r2SCAN+D3(BJ) predicts that Sr2SCl2 (R-3m, rhombohedral) has a wavenumber of the lowest-lying optical phonon at the Brillouin zone centre (negative if imaginary) of 71.16 cm-1, a directionally averaged lattice thermal conductivity κ_L at room temperature of 3.530 W m-1 K-1, a κ_L perpendicular to c at room temperature of 4.769 W m-1 K-1 and a mean κ_lat of the monoisotopic crystal at room temperature of 3.555 W m-1 K-1.

DFT-LDA gives Ti4N (Cmmm) a wavenumber of the lowest-lying optical phonon at the Brillouin zone centre (negative if imaginary) of 62.68 cm-1.